First-principles data

Task: estimate the PBEsol result for tetragonal ordered Zn₀.₂₅Cd₀.₇₅S (space group I-42m).
Answer: unit cell volume 371.0 Å³, number of atoms in the cell 16 and volume per atom 23.19 Å³

Q: What does rev-vdW-DF2 give for monoclinic ordered Sn₀.₇₅Ge₀.₂₅O (space group P2₁)?
A: The unit cell volume is 291.8 Å³ and the number of atoms in the cell is 16.

Q: What does r2SCAN give for tetragonal InTa₈ (space group I4/mmm)?
A: The unit cell volume (Z = 2) is 333.0 Å³.

Task: estimate the r2SCAN result for K3Ca2RuO6 (space group C2/m).
Answer: unit cell volume (24 atoms) 350.6 Å³

Task: estimate the vdW-DF2 result for hexagonal barium rhodate (BaRhO₃) (space group P6₃/mmc).
Answer: unit cell volume 158.4 Å³, number of formula units Z 2 and volume per atom 15.84 Å³

Q: What does PBEsol give for SrIn2O4 (space group Cmcm)?
A: The unit cell volume is 373.4 Å³ and the number of atoms in the cell is 28.

Q: What does LDA give for tetragonal ordered Sr₀.₂₅Ca₀.₇₅S (space group P4/mmm)?
A: The unit cell volume (8 atoms) is 182.1 Å³ and the volume per atom is 22.77 Å³.

Task: estimate the PET-OMat-S (machine-learned potential) result for triclinic PtNi₂PdFe (space group P1).
Answer: unit cell volume (10 atoms) 130.4 Å³

Task: estimate the rev-vdW-DF2 result for trigonal germanium monophosphide (GeP) (space group P-3m1).
Answer: unit cell volume 81.55 Å³ and number of formula units Z 2

Task: estimate the r2SCAN result for cubic AuSr₂ (space group Fm-3m).
Answer: unit cell volume (12 atoms) 444.7 Å³

Task: estimate the PBE result for orthorhombic CdCa₂GeO₅ (space group Pmm2).
Answer: unit cell volume (Z = 1) 184.0 Å³ and volume per atom 20.45 Å³

Q: What does mBEEF give for tetragonal Hf₂LaMg₃ (space group P4/mmm)?
A: The unit cell volume (6 atoms) is 139.8 Å³.

Task: estimate the PBEsol result for Cd5S3SeTe (space group R3m).
Answer: unit cell volume (hexagonal axes, 30 atoms) 649.4 Å³

Task: estimate the rev-vdW-DF2 result for tetragonal Lu₂NBi (space group P4/nmm).
Answer: unit cell volume (Z = 2) 174.1 Å³ and volume per atom 21.77 Å³

Task: estimate the SevenNet-0+D3(BJ) (machine-learned potential) result for triclinic GaB₅N₅As (space group P1).
Answer: unit cell volume 148.8 Å³ and number of atoms in the cell 12

Q: What does PET-MAD-S 1.6 (machine-learned potential) give for orthorhombic ordered Sn₀.₅Si₀.₅ (space group Pmma)?
A: The unit cell volume (8 atoms) is 216.3 Å³.

Q: What does SCAN give for rhombohedral CdCu₂Sr (space group R-3m)?
A: The unit cell volume (hexagonal axes) is 268.6 Å³, the number of formula units Z is 3 and the volume per atom is 22.38 Å³.

Q: What does MS1 give for rhombohedral barium zirconium trisulfide (BaZrS₃) (space group R-3c)?
A: The unit cell volume (hexagonal axes, Z = 6) is 763.0 Å³ and the volume per atom is 25.43 Å³.

Task: estimate the MS1 result for Sc4As2PSe (space group P4/mmm).
Answer: unit cell volume (8 atoms) 162.4 Å³

Task: estimate the r2SCAN result for monoclinic SnTi₃O₇ (space group P2₁/m).
Answer: unit cell volume (22 atoms) 264.0 Å³

Q: What does r2SCAN give for monoclinic In₂O₇Te₂ (space group C2/c)?
A: The unit cell volume is 695.2 Å³ and the number of atoms in the cell is 44.

Q: What does PBEsol give for cubic AlY₃N₄ (space group Pm-3m)?
A: The unit cell volume (Z = 1) is 105.9 Å³.

Q: What does r2SCAN give for rhombohedral GdLiS₂ (space group R-3m)?
A: The unit cell volume (hexagonal axes, 12 atoms) is 251.3 Å³ and the volume per atom is 20.94 Å³.

Task: estimate the r2SCAN+rVV10 result for CuP3O8 (space group P-1).
Answer: unit cell volume 297.6 Å³ and number of atoms in the cell 24

Task: estimate the PBEsol result for cubic W₄RbCsN₁₂ (space group F-43m).
Answer: unit cell volume 1200 Å³, number of formula units Z 4 and volume per atom 16.67 Å³

Task: estimate the r2SCAN result for monoclinic Mn₃BaS₄ (space group P2).
Answer: unit cell volume 201.8 Å³ and number of atoms in the cell 8

Task: estimate the MACE-MPA-0 (machine-learned potential) result for trigonal TiNb₄Ta₃C₄ (space group P3m1).
Answer: unit cell volume (Z = 1) 166.5 Å³ and volume per atom 13.88 Å³

Q: What does PBEsol give for B4P3N (space group Cm)?
A: The unit cell volume (16 atoms) is 161.7 Å³.

Task: estimate the HSEsol result for monoclinic RuCu₇Bi₇NaO₈Se₈ (space group Pm).
Answer: unit cell volume 548.8 Å³, number of formula units Z 1 and volume per atom 17.15 Å³

Q: What does MACE-MPA-0 (machine-learned potential) give for rhombohedral Hg₂Mg₂S₃Se (space group R3m)?
A: The unit cell volume (hexagonal axes, 24 atoms) is 626.9 Å³.

Task: estimate the r2SCAN result for Hf2BBi (space group P63/mmc).
Answer: unit cell volume 153.7 Å³ and number of formula units Z 2

Task: estimate the PBEsol+D3 result for rock-salt indium mononitride.
Answer: unit cell volume 98.48 Å³ and number of formula units Z 4